DFT-r2SCAN gives Ag$_2$F$_8$PbRh [P2/m, no. 10] a site moments (Ag) of 0.19 μB and a site moments (Rh) of 0.26 μB.

DFT-r2SCAN predicts that Ti3Co2Au [P4/mmm] has a site moments (Co) of 1.37 μB.

r²SCAN+U gives BaCl$_6$KU [P-31c, no. 163] a site moments (U) of 2.72 μB.

r²SCAN+rVV10 predicts that C$_{14}$H$_{26}$NiO$_6$ [P-1, no. 2] has a site moments (Ni) of 1.66 μB.